{"compound": "CdHg₂MgS₄", "space_group": "I4̄2m, tetragonal", "system": "electrons", "method": "r²SCAN with spin–orbit coupling", "Seebeck coefficient at 300 K and a carrier concentration of 1e+18 cm⁻³ [μV K⁻¹]": -252, "Seebeck coefficient at 300 K and a carrier concentration of 1e+19 cm⁻³ [μV K⁻¹]": -94, "Seebeck coefficient at 300 K and a carrier concentration of 1e+20 cm⁻³ [μV K⁻¹]": -26}